With r2SCAN meta-GGA, we obtain for Sn2Pb3Si3 in Cmm2 a frequency of the lowest Γ-point optical mode (negative values denote imaginary frequencies) of 16.03 cm⁻¹. Calculations on pyrite-type PbO2 in Pa-3 (+4.5% shear strain between [110] and [001]) with DFT (PBEsol) yield a frequency of the lowest Γ-point optical mode (negative values denote imaginary frequencies) of -45.14 cm⁻¹. Calculations on CdPb2I6 in C2/m (keeping the MgPb2I6 lattice) with rVV10 yield a frequency of the lowest Γ-point optical mode (negative values denote imaginary frequencies) of 14.03 cm⁻¹. Calculations on boron nitride (BN) in F-43m (+3.6% axial strain along [001] at fixed cross-section) with HSE06 hybrid DFT yield a frequency of the lowest Γ-point optical mode (negative values denote imaginary frequencies) of 1018 cm⁻¹. With r2SCAN meta-GGA, we obtain for NbIr3 in P63/mmc a frequency of the lowest Γ-point optical mode (negative values denote imaginary frequencies) of 114.1 cm⁻¹. With DFT (PBEsol), we obtain for LaPdGaAl2 in Imm2 a frequency of the lowest Γ-point optical mode (negative values denote imaginary frequencies) of 74.61 cm⁻¹. With DFT (PBEsol), we obtain for Ta4Nb4MnFe in Cmmm (under uniaxial strain of +1.6% in the [010] direction) a frequency of the lowest Γ-point optical mode (negative values denote imaginary frequencies) of 76.03 cm⁻¹. Calculations on YCuMnGe2 in I-4m2 with DFT-LDA yield a frequency of the lowest Γ-point optical mode (negative values denote imaginary frequencies) of 108.0 cm⁻¹. With HSE06 hybrid DFT, we obtain for NiPtAl2 in P4/mmm (under uniaxial strain of -1.6% in the [001] direction) a frequency of the lowest Γ-point optical mode (negative values denote imaginary frequencies) of 101.7 cm⁻¹. With PET-OMAD-S+D3(BJ) (machine-learned potential), we obtain for ZnPSeS2 in C2/m a frequency of the lowest Γ-point optical mode (negative values denote imaginary frequencies) of 43.79 cm⁻¹. Calculations on K2AgIrCl6 in P-3m1 (+1% axial strain along [1-100] at fixed cross-section) with Hartree-Fock yield a frequency of the lowest Γ-point optical mode (negative values denote imaginary frequencies) of -48.17 cm⁻¹. With DFT (PBEsol), we obtain for Cd3Mg2STe4 in Cm a frequency of the lowest Γ-point optical mode (negative values denote imaginary frequencies) of 32.83 cm⁻¹. Calculations on CuNiGe3O8 in Cm (-0.75% equibiaxial strain in (100)) with DFT (PBEsol) yield a frequency of the lowest Γ-point optical mode (negative values denote imaginary frequencies) of 150.3 cm⁻¹. With DFT (PBEsol), we obtain for WPt4 in I4/m a frequency of the lowest Γ-point optical mode (negative values denote imaginary frequencies) of 116.9 cm⁻¹. With DFT (PBEsol), we obtain for Ti4PAsBiSb in P2/m (+3% biaxial strain in the (001) plane, other dimensions held) a frequency of the lowest Γ-point optical mode (negative values denote imaginary frequencies) of 57.02 cm⁻¹. Calculations on tin telluride (SnTe) in R-3m (+1.5% biaxial strain in (0001), no Poisson relaxation) with r²SCAN+rVV10 yield a frequency of the lowest Γ-point optical mode (negative values denote imaginary frequencies) of 48.64 cm⁻¹. With SevenNet-l3i5 (machine-learned potential), we obtain for LaZrPt2Ge2 in P-3m1 a frequency of the lowest Γ-point optical mode (negative values denote imaginary frequencies) of -56.63 cm⁻¹. Calculations on Ir5Ag in P4/mmm with GAM yield a frequency of the lowest Γ-point optical mode (negative values denote imaginary frequencies) of 53.05 cm⁻¹. With r2SCAN meta-GGA, we obtain for Zn2TiSnO6 in R3 a frequency of the lowest Γ-point optical mode (negative values denote imaginary frequencies) of 121.3 cm⁻¹. With DFT (PBEsol), we obtain for InGaNAs in R3m (-1% biaxial strain in the (0001) plane) a frequency of the lowest Γ-point optical mode (negative values denote imaginary frequencies) of 30.55 cm⁻¹. Calculations on VPd2 in Immm (-2.4% axial strain along [001] at fixed cross-section) with DFT (PBEsol) yield a frequency of the lowest Γ-point optical mode (negative values denote imaginary frequencies) of 147.2 cm⁻¹. With r2SCAN meta-GGA, we obtain for BeMgZn2S4 in P-42m (-1.5% equibiaxial strain in (100)) a frequency of the lowest Γ-point optical mode (negative values denote imaginary frequencies) of 93.98 cm⁻¹, an orientationally averaged electronic relative permittivity ε_r,∞ of 4.899 and a n_∞ (orientational average) of 2.213. With SevenNet-0 (machine-learned potential), we obtain for HfPd6Zn in P4/mmm (-0.75% equibiaxial strain in (001)) a frequency of the lowest Γ-point optical mode (negative values denote imaginary frequencies) of 76.61 cm⁻¹. With EAM (force field), we obtain for TaPd3 in Pmmn a frequency of the lowest Γ-point optical mode (negative values denote imaginary frequencies) of 11.03 cm⁻¹.